First-principles data

At the r²SCAN with HSE06 band edges level, the oxygen self-interstitial in Zr3O3N2 (space group No. 8) (growth conditions most conducive to defect formation) (remark: further charges may be stable) shows a formation energy with Fermi level in mid gap of 2.93 eV.
At the r²SCAN+rVV10 with HSE06 band edges level, antisite bismuth on the antimony sublattice in BiAl2Sb (space group No. 122) (growth conditions most conducive to defect formation) shows a formation energy with Fermi level in mid gap of 0.23 eV.